Computed values

According to PET-OMat-S (machine-learned potential), hexagonal SiC (P6₃/mmc, no. 194) has an E − EZB of 791.1 meV per atom.